1. LaRuC [P4/nmm]: PET-MAD-S 1.6 (machine-learned potential) lowest optical phonon at the zone centre (negative if imaginary) 69.30 cm⁻¹
2. WTiC [P3m1, No. 156]: PET-MAD-S 1.6 (machine-learned potential) lowest optical phonon at the zone centre (negative if imaginary) 171.8 cm⁻¹
3. ordered HgS0.25Se0.75 [P3m1, No. 156], in the Cd4SSe3 lattice: DFT-PBEsol lowest optical phonon at the zone centre (negative if imaginary) 16.83 cm⁻¹
4. Ir2RhAg [P3m1]: PET-OMat-S (machine-learned potential) lowest optical phonon at the zone centre (negative if imaginary) 63.16 cm⁻¹
5. WHf4C5 [R-3m, No. 166]: MACE-MPA-0 (machine-learned potential) lowest optical phonon at the zone centre (negative if imaginary) 73.10 cm⁻¹
6. CdTi2 [I4/mmm, No. 139]: PET-OMAD-S (machine-learned potential) lowest optical phonon at the zone centre (negative if imaginary) 108.1 cm⁻¹
7. HfTi2CN2 [I4mm, No. 107]: SevenNet-l3i5 (machine-learned potential) lowest optical phonon at the zone centre (negative if imaginary) 138.5 cm⁻¹
8. TaAsP [C2/m, No. 12]: MACE-MPA-0 (machine-learned potential) lowest optical phonon at the zone centre (negative if imaginary) 100.1 cm⁻¹
9. lonsdaleite Si: DFT-PBEsol lowest optical phonon at the zone centre (negative if imaginary) 94.28 cm⁻¹, mean lattice thermal conductivity at 300 K 100.2 W/(m K), lattice thermal conductivity across the c axis at 300 K 106.4 W/(m K), lattice thermal conductivity along the c axis at 300 K 87.80 W/(m K), mean lattice thermal conductivity at 300 K with a single isotope of each element 105.1 W/(m K) [experiment: Si (diamond cubic, Fd-3m): thermal conductivity = 150 W/(m K) (300 K); Si (diamond, Fd-3m): thermal conductivity = 1.5 W/(cm K)]
10. wurtzite AlN, at 4 GPa: PET-OMat-S (machine-learned potential) lowest optical phonon at the zone centre (negative if imaginary) 229.5 cm⁻¹
11. antifluorite Li2Se [Fm-3m, No. 225]: DFT-PBEsol lowest optical phonon at the zone centre (negative if imaginary) 288.0 cm⁻¹, mean lattice thermal conductivity at 300 K 10.87 W/(m K), mean lattice thermal conductivity at 300 K with a single isotope of each element 11.87 W/(m K)
12. hexagonal GaN, biaxial ε∥ = -0.75%, (0001) plane: DFT-PBEsol lowest optical phonon at the zone centre (negative if imaginary) 136.1 cm⁻¹, mean lattice thermal conductivity at 300 K 233.9 W/(m K), lattice thermal conductivity across the c axis at 300 K 234.9 W/(m K), lattice thermal conductivity along the c axis at 300 K 231.9 W/(m K), mean lattice thermal conductivity at 300 K with a single isotope of each element 313.7 W/(m K) [experiment: GaN (P63mc): thermal conductivity = 2 W/(cm K) (single crystal, 1e+18 carriers per cm³, in the basal plane, 298 K, n-type, laser flash), thermal conductivity = 2 W/(cm K), or 200 W/(m K) (single crystal, 1e+18 carriers per cm³, along c, 298 K, n-type, laser flash); unstrained GaN (P63mc): thermal conductivity = 2.4 W/(cm K)]